Q: What does MACE-MPA-0 (machine-learned potential) give for PtIrAlAs in No. 31?
A: The unit cell volume is 128.3 Å³ and the number of formula units Z is 2.

Task: estimate the r2SCAN result for BaBiSnF7 in No. 99.
Answer: unit cell volume (Z = 1) 150.8 Å³

Q: What does HSEsol give for BaSrO2 in P-6m2?
A: The unit cell volume is 72.00 Å³ and the number of formula units Z is 1.

Q: What does MACE-MPA-0 (machine-learned potential) give for tetragonal sodium tantalate in No. 127?
A: The unit cell volume is 123.0 Å³ and the number of atoms in the cell is 10.

Q: What does r²SCAN+SOC give for CaPd2Ag4 in No. 139?
A: The unit cell volume is 258.7 Å³ and the number of formula units Z is 2.

Task: estimate the PBE+D3 result for Nd3Te4 in I-43d.
Answer: unit cell volume (Z = 4) 833.0 Å³

Task: estimate the PET-OMAD-S+D3(BJ) (machine-learned potential) result for Al5GaS6 in No. 8.
Answer: unit cell volume (24 atoms) 487.6 Å³

Q: What does r²SCANh give for Mg3ZnO4 in No. 12?
A: The unit cell volume is 149.1 Å³ and the number of formula units Z is 2.

Q: What does r2SCAN give for MgIn2P2 in No. 166?
A: The unit cell volume (hexagonal axes) is 341.9 Å³ and the number of atoms in the cell is 15.

Q: What does r²SCAN+rVV10 give for Sc3Mg2 in No. 63?
A: The unit cell volume (Z = 4) is 469.4 Å³ and the volume per atom is 23.47 Å³.

Q: What does PBEsol give for Na4Li4HfSnO8 in No. 2 (remark: doubtful: it relaxed to a cell whose proportions differ from the given one's by over 8%)?
A: The unit cell volume (18 atoms) is 214.0 Å³ and the volume per atom is 11.89 Å³.

Task: estimate the r²SCAN+rVV10 result for MgCoGe in No. 129.
Answer: unit cell volume (Z = 2) 90.18 Å³ and volume per atom 15.03 Å³

Task: estimate the PBE+U result for KMn4Fe3O12 in No. 204.
Answer: unit cell volume 418.0 Å³, number of atoms in the cell 40 and volume per atom 10.45 Å³

Task: estimate the PET-MAD-S 1.6 (machine-learned potential) result for InAl2Ga3N6 in No. 6.
Answer: unit cell volume 140.2 Å³ and number of formula units Z 1

Q: What does r2SCAN give for HfPd in No. 63?
A: The unit cell volume (Z = 4) is 147.0 Å³ and the volume per atom is 18.37 Å³.

Q: What does HSE06 give for CsCuCl2 in No. 166 (remark: doubtful: two programs disagree under PBEsol)?
A: The unit cell volume (hexagonal axes) is 565.6 Å³, the number of formula units Z is 3 and the volume per atom is 47.13 Å³.

Q: What does r2SCAN give for Ca3Y2Pd5 in No. 123?
A: The unit cell volume (10 atoms) is 215.7 Å³ and the volume per atom is 21.57 Å³.

Q: What does r2SCAN give for WTa2Pt in No. 123?
A: The unit cell volume is 66.73 Å³, the number of atoms in the cell is 4 and the volume per atom is 16.68 Å³.

Q: What does LDA give for Hg2SnSiSb4 in I-4?
A: The unit cell volume (16 atoms) is 498.8 Å³.

Q: What does PBEsol give for CdHgTe2 in Cm?
A: The unit cell volume is 824.4 Å³ and the number of formula units Z is 6.

Q: What does PBEsol give for AlIn3 in No. 221?
A: The unit cell volume is 94.11 Å³ and the number of formula units Z is 1.

Q: What does r2SCAN give for Rb2Ca2O3(O2)5 in No. 6?
A: The unit cell volume (Z = 1) is 253.5 Å³.

Q: What does HISS give for In4AlAs5 in No. 160?
A: The unit cell volume (hexagonal axes) is 803.4 Å³, the number of formula units Z is 3 and the volume per atom is 26.78 Å³.

Task: estimate the LDA result for Ge6SSeTe4 in No. 8.
Answer: unit cell volume (Z = 2) 651.1 Å³